According to HSE06 with spin–orbit coupling, electrons in LaBi5O9 (Cm) has a highest power factor over relaxation time (300 K) of 6.0 ×10¹⁰ W/(m K² s), a highest power factor over relaxation time (600 K) of 13 ×10¹⁰ W/(m K² s) and a highest power factor over relaxation time (900 K) of 21 ×10¹⁰ W/(m K² s).
At the HSE06 with spin–orbit coupling level, holes in AgCuIn2Te4 (I-42m) shows a highest power factor over relaxation time (300 K) of 5.0 ×10¹⁰ W/(m K² s), a highest power factor over relaxation time (600 K) of 14 ×10¹⁰ W/(m K² s) and a highest power factor over relaxation time (900 K) of 28 ×10¹⁰ W/(m K² s).
According to HSE06 with spin–orbit coupling, holes in the valence band of ZnSO$_4$ (Pnma) has a highest power factor over relaxation time (300 K) of 17 ×10¹⁰ W/(m K² s), a highest power factor over relaxation time (600 K) of 33 ×10¹⁰ W/(m K² s) and a highest power factor over relaxation time (900 K) of 38 ×10¹⁰ W/(m K² s).
At the HSE06 with spin–orbit coupling level, electrons in BeSnP2 (I-42d) shows a highest power factor over relaxation time (300 K) of 11 ×10¹⁰ W/(m K² s), a highest power factor over relaxation time (600 K) of 38 ×10¹⁰ W/(m K² s) and a highest power factor over relaxation time (900 K) of 78 ×10¹⁰ W/(m K² s).